Within DFT (r2SCAN), Bi(IO3)3 (space group P21/c, no. 14) is found to have a mean Bader charge (Bi) of 2.15 e, a mean Bader charge (I) of 2.71 e and a mean Bader charge (O) of -1.14 e. Within r2SCAN + spin-orbit coupling, ZnInON (space group Pmc21) (remark: The undoped crystal's own electrons and holes change the coefficient by 10 μV/K or more up to 10¹⁸ per cm³ at 300 K, up to 10¹⁹ at 600 K and up to 10²⁰ at 900 K, and the second set's often at heavier doping and lower temperature too. Those values, of which some even have their sign reversed, hang on the gap, and on giving electrons and holes the same relaxation time. r2SCAN usually makes a gap too narrow. HSE06 gives these bands a gap of 1.10 eV) is found to have a undoped conductivity over relaxation time (a, 300 K) of 0.075 ×10¹⁸ per Ω m s, a undoped conductivity over relaxation time (a, 600 K) of 0.92 ×10¹⁸ per Ω m s, a undoped conductivity over relaxation time (a, 900 K) of 2.5 ×10¹⁸ per Ω m s, a undoped conductivity over relaxation time (b, 300 K) of 0.057 ×10¹⁸ per Ω m s, a undoped conductivity over relaxation time (b, 600 K) of 0.75 ×10¹⁸ per Ω m s and a undoped conductivity over relaxation time (b, 900 K) of 2.1 ×10¹⁸ per Ω m s.